{"formula": "monoclinic C₁₁H₁₂N₂O", "sg": "P2₁", "xc": "HSE06", "calculated band gap [eV]": 4.50}